Calculated properties

1. K2PtI6 [P4/mnc]: PBEsol (remark: doubtful) effective mass of electrons 0.87 mₑ
2. MgY2ZrN4 [No. 121]: HSE06 effective mass of electrons 0.79 mₑ
3. SrMgO2 [No. 123]: HSE06 effective mass of electrons 0.30 mₑ
4. RbNdGeS4 [P21/m]: r2SCAN+rVV10 effective mass of electrons 0.90 mₑ
5. AgNa2LaI6 [R3]: r²SCAN (remark: doubtful: two programs disagree under PBEsol) effective mass of electrons 1.62 mₑ
6. 27H-SiC, -0.5% [11-20] uniaxial strain: PBEsol (remark: doubtful) effective mass of electrons 0.45 mₑ; vs observed: unstrained SiC (phase not stated): electron mass = 0.6 m_e
7. BaMo2(P2O7)2 [No. 15]: r2SCAN+U effective mass of electrons 3.80 mₑ
8. Sr4Hf3O10 [I4/mmm]: r²SCAN effective mass of electrons 0.54 mₑ
9. mullite-type Bi2Ga2Al2O9: r²SCAN effective mass of electrons 0.64 mₑ
10. B2PAs [No. 160], under biaxial strain of -1.2% in the (10-10) plane: PBEsol effective mass of electrons 0.30 mₑ
11. GdTi2O5 [No. 55]: r2SCAN+U effective mass of electrons 3.00 mₑ
12. Hf2ZrSnS8 [No. 1]: rev-vdW-DF2 (remark: doubtful) effective mass of electrons 0.50 mₑ
13. Ag2MnF6 [No. 147]: r2SCAN+U effective mass of electrons 1.80 mₑ
14. InSiO3 [No. 162]: mBJ effective mass of electrons 0.46 mₑ
15. Li2SbAsS4 [Imma]: r²SCAN effective mass of electrons 0.37 mₑ
16. SrSnS2 [No. 8]: MN15-L effective mass of electrons 0.18 mₑ
17. Al2TiO5 [Pnnm], +2% biaxial strain in the (010) plane: PBEsol effective mass of electrons 2.12 mₑ
18. Li2Fe2TiO5 [No. 1]: r2SCAN+U effective mass of electrons 6.10 mₑ
19. NaAgBr4 [No. 14]: r2SCAN+rVV10 effective mass of electrons 1.00 mₑ
20. SrLa2S2H4 [No. 139]: r2SCAN+D3(BJ)-ATM (remark: doubtful) effective mass of electrons 1.06 mₑ
21. Cu3AgZn2Si2S8 [No. 5]: PBEsol effective mass of electrons 0.20 mₑ
22. TlCdInI6 [P312]: r²SCAN effective mass of electrons 0.73 mₑ
23. CdHg3S4 [No. 215]: HISS effective mass of electrons 0.11 mₑ
24. Na2NiCrF7 [Imma], -1.5% biaxial strain in the (001) plane, other dimensions held: PBEsol effective mass of electrons 2.44 mₑ